compound & symmetry & system & theory & result \\
\hline
LaGaSe2 & Pm & - & r²SCAN+rVV10 & vibrational entropy S_vib at T = 50 K 18.8 J/(mol K); vibrational entropy S_vib at T = 100 K 58.8 J/(mol K); vibrational entropy S_vib at T = 200 K 117.6 J/(mol K); vibrational entropy S_vib at T = 298 K 155.2 J/(mol K); vibrational entropy S_vib at T = 600 K 223.6 J/(mol K); vibrational entropy S_vib at T = 1000 K 274.4 J/(mol K) \\
Co2Ni2Cu (10-10) & P-3m1 & 4.3 Å film & PBEsol+DMFT & Sommerfeld coefficient γ 128.45 mJ/(mol K²) \\
Fe2B3 & P63/mmc & - & DFT (r2SCAN) & energy above the hull (EAH) 170 meV/atom; crystal binding energy relative to isolated atoms 5.62 eV atom⁻¹; DOS at the Fermi level 0.26 per eV per atom; bare electronic specific heat coefficient γ 3.05 mJ/(mol K²); crystal density 6.18 g/cm^3 \\
HfFeGe & P-62m & - & DFT (r2SCAN) & CV at 50 K 18.6 J/(mol K); CV at 100 K 45.3 J/(mol K); CV at 200 K 64.8 J/(mol K); CV at 298 K 69.9 J/(mol K); CV at 600 K 73.5 J/(mol K); CV at 1000 K 74.4 J/(mol K) \\
V4CN & P21/c & - & DFT (r2SCAN) & energy above the hull (EAH) 0.0 meV/atom; crystal binding energy relative to isolated atoms 6.02 eV atom⁻¹; DOS at the Fermi level 0.53 per eV per atom; bare electronic specific heat coefficient γ 7.50 mJ/(mol K²); crystal density 6.05 g/cm^3 \\
MoZn6 & Fm-3m & - & PBEsol+DMFT & Sommerfeld coefficient γ 15.120 mJ/(mol K²) \\
Y8Ru3Au2 & Cmmm & - & DFT (r2SCAN) & energy above the hull (EAH) 66 meV/atom; crystal binding energy relative to isolated atoms 4.98 eV atom⁻¹; DOS at the Fermi level 0.68 per eV per atom; bare electronic specific heat coefficient γ 20.9 mJ/(mol K²); crystal density 7.09 g/cm^3; energy of formation including the spin-orbit interaction -0.480 eV atom⁻¹ \\
Y3Al4Sn2 & C2/m & - & DFT (r2SCAN) & energy above the hull (EAH) 83 meV/atom; crystal binding energy relative to isolated atoms 4.21 eV atom⁻¹; DOS at the Fermi level 0.34 per eV per atom; bare electronic specific heat coefficient γ 7.11 mJ/(mol K²); crystal density 4.86 g/cm^3; energy of formation including the spin-orbit interaction -0.519 eV atom⁻¹ \\
BaCoGa & P4/nmm & - & r²SCAN+rVV10 & energy above the hull (EAH) 197 meV/atom; crystal binding energy relative to isolated atoms 3.55 eV atom⁻¹; DOS at the Fermi level 0.58 per eV per atom; bare electronic specific heat coefficient γ 4.08 mJ/(mol K²); crystal density 5.14 g/cm^3 \\
LaRhSi & P213 & - & DFT (r2SCAN) & energy above the hull (EAH) 0.0 meV/atom; crystal binding energy relative to isolated atoms 5.73 eV atom⁻¹; DOS at the Fermi level 0.31 per eV per atom; bare electronic specific heat coefficient γ 2.16 mJ/(mol K²); crystal density 6.86 g/cm^3 \\
Ba2BiSbSe5 & Cmc21 & - & r²SCAN+rVV10 & energy above the hull (EAH) 49 meV/atom; crystal binding energy relative to isolated atoms 3.84 eV atom⁻¹; DOS at the Fermi level 0.016 per eV per atom; bare electronic specific heat coefficient γ 0.36 mJ/(mol K²); crystal density 5.95 g/cm^3; energy of formation including the spin-orbit interaction -1.223 eV atom⁻¹ \\
Hf5Ir6Zn & Immm & - & DFT (r2SCAN) & energy above the hull (EAH) 50 meV/atom; crystal binding energy relative to isolated atoms 7.25 eV atom⁻¹; DOS at the Fermi level 0.42 per eV per atom; bare electronic specific heat coefficient γ 12.0 mJ/(mol K²); crystal density 17.42 g/cm^3; energy of formation including the spin-orbit interaction -0.916 eV atom⁻¹ \\